AlTi6O3 (I4mm, no. 107) by r2SCAN → unit-cell volume 249.8 Å³, number of atoms in the cell 20
TiGe (P6_3/mmc, no. 194) by PBEsol → unit-cell volume 67.81 Å³, number of formula units Z 2
Zn2InTe2Cl3 (C2) by r2SCAN → unit-cell volume 499.4 Å³, number of atoms in the cell 16
MgCd2Se3 (I-4m2, no. 119) by MACE-MPA-0 (machine-learned potential) → unit-cell volume (12 atoms) 350.3 Å³, volume per atom 29.19 Å³